DFT results

TiS2 [P63mc] by HSE06 + spin-orbit coupling => undoped Seebeck coefficient with scattering by density of states (600 K) 538 μV/K, undoped Seebeck coefficient with scattering by density of states (900 K) 360 μV/K
KCu3Te2 [C2/m] by HSE06 + spin-orbit coupling => undoped Seebeck coefficient with scattering by density of states (900 K) -540 μV/K
Sr5Bi2OS [P4/mmm] by r2SCAN + spin-orbit coupling (remark: The undoped crystal's own electrons and holes change the coefficient by 10 μV/K or more up to 10¹⁸ per cm³ at 900 K, and the second set's often at heavier doping and lower temperature too. Those values hang on the gap, and on giving electrons and holes the same relaxation time. r2SCAN usually makes a gap too narrow) => undoped Seebeck coefficient with scattering by density of states (600 K) 229 μV/K, undoped Seebeck coefficient with scattering by density of states (900 K) 200 μV/K
Ca2MgBiN [P4/mmm] by r2SCAN + spin-orbit coupling (remark: The undoped crystal's own electrons and holes change the coefficient by 10 μV/K or more up to 10²⁰ per cm³ at 300 K, up to 10²⁰ at 600 K and up to 10²⁰ at 900 K, and the second set's often at heavier doping and lower temperature too. Those values hang on the overlap, and on giving electrons and holes the same relaxation time. r2SCAN can close a real gap. HSE06 gives these bands no gap) => undoped Seebeck coefficient with scattering by density of states (300 K) -70 μV/K, undoped Seebeck coefficient with scattering by density of states (600 K) -42 μV/K, undoped Seebeck coefficient with scattering by density of states (900 K) -23 μV/K
Ca3Cu2Zn2As4 [P-3m1] by r2SCAN + spin-orbit coupling (remark: The undoped crystal's own electrons and holes change the coefficient by 10 μV/K or more up to 10¹⁸ per cm³ at 300 K, up to 10¹⁹ at 600 K and up to 10²⁰ at 900 K, and the second set's often at heavier doping and lower temperature too. Those values hang on the gap, and on giving electrons and holes the same relaxation time. r2SCAN usually makes a gap too narrow. HSE06 gives these bands a gap of 0.61 eV) => undoped Seebeck coefficient with scattering by density of states (600 K) 69 μV/K, undoped Seebeck coefficient with scattering by density of states (900 K) 113 μV/K
In2Sn2O7 [Fd-3m] by r2SCAN + spin-orbit coupling (remark: The undoped crystal's own electrons and holes change the coefficient by 10 μV/K or more up to 10¹⁸ per cm³ at 900 K, and the second set's often at heavier doping and lower temperature too. Those values hang on the gap, and on giving electrons and holes the same relaxation time. r2SCAN usually makes a gap too narrow. HSE06 gives these bands a gap of 1.96 eV) => undoped Seebeck coefficient with scattering by density of states (600 K) -872 μV/K, undoped Seebeck coefficient with scattering by density of states (900 K) -565 μV/K
antifluorite Mg2Pb by r2SCAN + spin-orbit coupling (remark: The undoped crystal's own electrons and holes change the coefficient by 10 μV/K or more up to 10²⁰ per cm³ at 300 K, up to 10²⁰ at 600 K and up to 10²⁰ at 900 K, and the second set's often at heavier doping and lower temperature too. Those values, of which some even have their sign reversed, hang on the overlap, and on giving electrons and holes the same relaxation time. r2SCAN can close a real gap. HSE06 gives these bands no gap) => undoped Seebeck coefficient with scattering by density of states (300 K) 34 μV/K, undoped Seebeck coefficient with scattering by density of states (600 K) 31 μV/K, undoped Seebeck coefficient with scattering by density of states (900 K) 21 μV/K
Cd2OS [Cm] by HSE06 + spin-orbit coupling => undoped Seebeck coefficient with scattering by density of states (900 K) -634 μV/K
ZrCl [R-3m] by r2SCAN + spin-orbit coupling (remark: The undoped crystal's own electrons and holes change the coefficient by 10 μV/K or more up to 10²⁰ per cm³ at 300 K, up to 10²⁰ at 600 K and up to 10²¹ at 900 K, and the second set's often at heavier doping and lower temperature too. Those values, of which some even have their sign reversed, hang on the overlap, and on giving electrons and holes the same relaxation time. r2SCAN can close a real gap. HSE06 gives these bands no gap) => undoped Seebeck coefficient with scattering by density of states (300 K) 78 μV/K, undoped Seebeck coefficient with scattering by density of states (600 K) 77 μV/K, undoped Seebeck coefficient with scattering by density of states (900 K) 69 μV/K
Ba2Cu2ThS5 [C2/m] by HSE06 + spin-orbit coupling => undoped Seebeck coefficient with scattering by density of states (900 K) -928 μV/K
K5AuAs2 [P63/mmc] by r2SCAN + spin-orbit coupling (remark: The undoped crystal's own electrons and holes change the coefficient by 10 μV/K or more up to 10¹⁸ per cm³ at 600 K and up to 10¹⁹ at 900 K, and the second set's often at heavier doping and lower temperature too. Those values, of which some even have their sign reversed, hang on the gap, and on giving electrons and holes the same relaxation time. r2SCAN usually makes a gap too narrow. HSE06 gives these bands a gap of 1.00 eV) => undoped Seebeck coefficient with scattering by density of states (600 K) -570 μV/K, undoped Seebeck coefficient with scattering by density of states (900 K) -372 μV/K
AgBiP2S6 [P-1] by r2SCAN + spin-orbit coupling (remark: The undoped crystal's own electrons and holes change the coefficient by 10 μV/K or more up to 10¹⁸ per cm³ at 900 K, and the second set's often at heavier doping and lower temperature too. Those values hang on the gap, and on giving electrons and holes the same relaxation time. r2SCAN usually makes a gap too narrow. HSE06 gives these bands a gap of 1.56 eV) => undoped Seebeck coefficient with scattering by density of states (600 K) -827 μV/K, undoped Seebeck coefficient with scattering by density of states (900 K) -536 μV/K
PbFCl-type PbIF by r2SCAN + spin-orbit coupling => undoped Seebeck coefficient with scattering by density of states (900 K) -991 μV/K
Ba2MgP2 [Ibam] by HSE06 + spin-orbit coupling => undoped Seebeck coefficient with scattering by density of states (600 K) -553 μV/K, undoped Seebeck coefficient with scattering by density of states (900 K) -514 μV/K
Sn2TeS6 [P-31m] by r2SCAN + spin-orbit coupling (remark: The undoped crystal's own electrons and holes change the coefficient by 10 μV/K or more up to 10¹⁸ per cm³ at 900 K, and the second set's often at heavier doping and lower temperature too. Those values hang on the gap, and on giving electrons and holes the same relaxation time. r2SCAN usually makes a gap too narrow. HSE06 gives these bands a gap of 1.36 eV) => undoped Seebeck coefficient with scattering by density of states (600 K) -69 μV/K, undoped Seebeck coefficient with scattering by density of states (900 K) -27 μV/K
HfBe5 [P6/mmm] by r2SCAN + spin-orbit coupling (remark: The undoped crystal's own electrons and holes change the coefficient by 10 μV/K or more up to 10²¹ per cm³ at 300 K, up to 10²¹ at 600 K and up to 10²¹ at 900 K, and the second set's often at heavier doping and lower temperature too. Those values hang on the overlap, and on giving electrons and holes the same relaxation time. HSE06 gives these bands no gap) => undoped Seebeck coefficient with scattering by density of states (300 K) -14 μV/K, undoped Seebeck coefficient with scattering by density of states (600 K) -11 μV/K, undoped Seebeck coefficient with scattering by density of states (900 K) -10 μV/K